Simulation summary

Compound  Space group  Method  Remark  Result
InGaAl2P4  P3m1  DFT (PBEsol)  -  unit-cell volume 172.3 Å³; number of atoms in the cell 8
Al3GaO6  R3  MACE-MPA-0+D3(BJ) (machine-learned potential)  -  unit-cell volume (hexagonal axes) 266.1 Å³; number of atoms in the cell 30
cubic OsPdP  F-43m, no. 216  HSE06 hybrid DFT  -  unit-cell volume (Z = 4) 170.7 Å³
HfZr2VN4  Pmm2  PET-OMat-S (machine-learned potential)  -  unit-cell volume 90.76 Å³; number of formula units Z 1
tetragonal Pt5Cu  I4/mmm, no. 139  DFT (PBEsol)  -  unit-cell volume 347.3 Å³; number of formula units Z 4
cubic Cs2LiBiCl6  Fm-3m, no. 225  optB88-vdW  -  unit-cell volume 1201 Å³; number of formula units Z 4
monoclinic BeHg4Te5  Cm, no. 8  r2SCAN meta-GGA  -  unit-cell volume 659.9 Å³; number of formula units Z 2
rhombohedral CrB6O12  R-3, no. 148  r²SCAN+rVV10  -  unit-cell volume (hexagonal axes, Z = 3) 645.8 Å³
cubic Pd7Ge  Fm-3m, no. 225  r2SCAN meta-GGA  -  unit-cell volume 476.2 Å³; number of atoms in the cell 32
CsSnI3  Pnma  BLYP  it relaxed far from the starting structure  unit-cell volume 1058 Å³; number of formula units Z 4
PtV  P4/mmm  optB86b-vdW  -  unit-cell volume 28.08 Å³; number of formula units Z 1
orthorhombic Si2CN4  Aea2, no. 41  PET-OMat-S (machine-learned potential)  -  unit-cell volume (28 atoms) 379.1 Å³; volume per atom 13.54 Å³
orthorhombic MnVO3  Pnma, no. 62  r²SCAN+U  -  unit-cell volume (20 atoms) 243.4 Å³
Ti2S3Se  P3m1  GFN1-xTB (tight binding)  doubtful: it relaxed to a cell whose proportions differ from the given one's by over 8%  unit-cell volume 106.8 Å³; number of atoms in the cell 6
cubic RhCu7  Fm-3m, no. 225  DFT (PBEsol)  -  unit-cell volume 373.8 Å³; number of atoms in the cell 32; volume per atom 11.68 Å³
hexagonal Cu6SnGe  P-6m2, no. 187  SevenNet-0 (machine-learned potential)  -  unit-cell volume 109.2 Å³; number of atoms in the cell 8
triclinic LiBeBO3  P-1, no. 2  r2SCAN meta-GGA  -  unit-cell volume (Z = 2) 101.0 Å³
orthorhombic tantalum pentoxide  Cmmm, no. 65  DFT-LDA  -  unit-cell volume (14 atoms) 189.5 Å³
rhombohedral B4PAsSb2  R3m, no. 160  DFT (PBEsol)  -  unit-cell volume (hexagonal axes, Z = 3) 363.4 Å³
rhombohedral AlBNSb  R3m, no. 160  vdW-DF-C09  -  unit-cell volume (hexagonal axes) 176.7 Å³; number of formula units Z 3
Lu4Zr2Nb4GeC8  P2/m  r2SCAN meta-GGA  -  unit-cell volume (19 atoms) 275.7 Å³; volume per atom 14.51 Å³
LiMgCl2Br  P21/m  r²SCAN+D3(BJ)  -  unit-cell volume (Z = 2) 216.8 Å³
tetragonal Ni2PdGa  P4/mmm, no. 123  r2SCAN meta-GGA  -  unit-cell volume (4 atoms) 49.40 Å³; volume per atom 12.35 Å³
monoclinic K2Ga2As3  P21/c, no. 14  HSE06 hybrid DFT  -  unit-cell volume 1483 Å³; number of formula units Z 8; volume per atom 26.48 Å³
ZrNbN2  P-6  SevenNet-l3i5 (machine-learned potential)  -  unit-cell volume 149.3 Å³; number of atoms in the cell 12
hexagonal ScCuGe  P63/mmc, no. 194  DFT (PBEsol)  -  unit-cell volume (Z = 2) 96.26 Å³
triclinic Hg7InS6Cl5  P-1, no. 2  LAK  -  unit-cell volume (Z = 2) 1038 Å³
tetragonal W2Ni6MgZn3  I4mm, no. 107  MS-B86bl  -  unit-cell volume (24 atoms) 298.2 Å³; volume per atom 12.42 Å³
Li2CdSnSe4  Pmn21  HSEsol  -  unit-cell volume (16 atoms) 408.2 Å³
orthorhombic AgZrZn2  Amm2, no. 38  r2SCAN meta-GGA  -  unit-cell volume (8 atoms) 136.1 Å³
HfNbCN  P4/mmm  DFT (PBEsol)  -  unit-cell volume (Z = 1) 44.81 Å³
tetragonal Ru2NiGeSi2  P4/mmm, no. 123  rMS-RPBEl  -  unit-cell volume (6 atoms) 74.40 Å³